Q: What does rigid-ion Morse (force field) give for ScZnAlO4 [R3m]?
A: The unit cell volume (hexagonal axes) is 242.8 Å³ and the number of atoms in the cell is 21.

Task: estimate the DFT-r2SCAN result for Zn4HfN4 [P1].
Answer: unit cell volume 318.6 Å³ and number of atoms in the cell 27

Q: What does DFT-PBEsol give for VRu3O8 [Immm]?
A: The unit cell volume (24 atoms) is 243.7 Å³.

Task: estimate the MACE-MPA-0 (machine-learned potential) result for Dy3Zn3Si2Ge [P-62m].
Answer: unit cell volume (9 atoms) 175.4 Å³

Q: What does DFT-r2SCAN give for CrH3 [R-3c]?
A: The unit cell volume (hexagonal axes, Z = 6) is 190.8 Å³.

Task: estimate the PBE0 result for AgNi2IO6 [R3] (remark: not the ground state).
Answer: unit cell volume (hexagonal axes, 30 atoms) 348.1 Å³

Q: What does DFT-PBEsol give for Ga3B3As4Sb2 [P3m1]?
A: The unit cell volume (Z = 1) is 234.6 Å³ and the volume per atom is 19.55 Å³.

Q: What does optB86b-vdW give for Ti2AgHg [P4/mmm]?
A: The unit cell volume is 69.52 Å³, the number of atoms in the cell is 4 and the volume per atom is 17.38 Å³.